{"formula": "In2Se", "sg": "#164", "xc": "SevenNet-0 (machine-learned potential)", "unit cell volume [Å³]": 84.56, "number of formula units Z": 1, "volume per atom [Å³]": 28.19}
{"formula": "Zr2Ir3Si5", "sg": "#72", "xc": "r2SCAN", "unit-cell volume (Z = 4) [Å³]": 627.2}
{"formula": "MgCd5Te6", "sg": "#21", "xc": "SevenNet-l3i5 (machine-learned potential)", "volume of the conventional unit cell [Å³]": 865.0, "number of formula units Z": 2}
{"formula": "BiSb3Se2Te4", "sg": "#8", "xc": "PBE+D3(BJ)", "volume of the unit cell [Å³]": 600.8, "number of formula units Z": 2, "volume per atom [Å³]": 30.04}
{"formula": "AlSbTe", "sg": "Pnma", "xc": "rev-vdW-DF2", "unit cell volume (Z = 4) [Å³]": 377.8}
{"formula": "KCuCo3O8", "sg": "C2/m", "xc": "r2SCAN+U", "conventional cell volume (26 atoms) [Å³]": 355.7}
{"formula": "K2TiTe2S", "sg": "C2/c", "xc": "r2SCAN+rVV10", "conventional cell volume [Å³]": 791.3, "number of formula units Z": 4}
{"formula": "VMoCl4", "sg": "P2/c", "xc": "r2SCAN+U+rVV10", "cell volume V [Å³]": 288.4, "number of atoms in the cell": 12, "volume per atom [Å³]": 24.03}
{"formula": "CuB2O4", "sg": "#2", "xc": "r2SCAN+U", "volume of the unit cell (Z = 2) [Å³]": 111.3, "volume per atom [Å³]": 7.950}
{"formula": "Ba6S5Te", "sg": "C2/m", "xc": "SevenNet-0 (machine-learned potential)", "conventional cell volume (24 atoms) [Å³]": 851.3}
{"formula": "alpha-NbO2", "xc": "PBE", "volume of the unit cell (Z = 32) [Å³]": 1148}
{"formula": "KInGe2O6", "sg": "#15", "xc": "r2SCAN+D3(BJ)-ATM", "cell volume V (Z = 4) [Å³]": 532.2}